DFT results

crystal	space group	theory	result
ScZrBi	I4/mmm	AM05	unit cell volume (12 atoms) 281.3 Å³; volume per atom 23.45 Å³
Hf4Se3S5	Cm	PBE+D3(BJ)	unit cell volume (24 atoms) 545.8 Å³
Mg2SnSiO6	R3	rigid-ion Morse (force field)	cell volume (hexagonal axes, 30 atoms) 309.5 Å³
TaNbW2	Pm	DFT (PBEsol)	conventional cell volume 65.91 Å³; number of formula units Z 1
A15 Nb3Sn	-	PET-OMat-S (machine-learned potential)	cell volume V 151.4 Å³; number of formula units Z 2; volume per atom 18.93 Å³
HfTaMo2	P4/mmm	HISS+SOC	volume of the unit cell (Z = 1) 69.25 Å³
MnFeRuSb	F-43m	r2SCAN meta-GGA	cell volume V (16 atoms) 230.9 Å³
Mg3ZnO4	P4/mmm	DFT (PBEsol)	conventional cell volume 75.63 Å³; number of formula units Z 1
SrCu4Ga4	I4/m	r2SCAN meta-GGA	cell volume V (Z = 2) 316.8 Å³
TiMoSe4	Imma	PBE+rVV10L	volume of the conventional unit cell 498.8 Å³; number of formula units Z 4
V3Cu	Cmmm	DFT (PBEsol)	cell volume V (8 atoms) 100.2 Å³
MgCdMo2N4	P-3m1	PET-OMat-S (machine-learned potential)	unit cell volume 85.91 Å³; number of formula units Z 1; volume per atom 10.74 Å³
ReP3	Pnma	PET-OMAD-S (machine-learned potential)	unit cell volume 244.5 Å³; number of atoms in the cell 16
L12 Pd3Pb	-	HSE06+D3	unit-cell volume 63.56 Å³; number of atoms in the cell 4
Ba2RuHgN	P4/mmm	SevenNet-0 (machine-learned potential)	conventional cell volume 142.2 Å³; number of formula units Z 1
NiAuPd3Ga	P-6m2	optPBE-vdW	volume of the unit cell 92.36 Å³; number of atoms in the cell 6